compound  symmetry  theory  birefringence  refractive index
Lu$_2$Zr$_3$O$_9$  P$\bar{1}$  r²SCAN, of the electrons alone, at long wavelengths  0.043  2.137
Ca$_3$In$_2$O$_6$  Pmc2$_1$  r²SCANh, of the electrons alone, at long wavelengths  0.049  1.930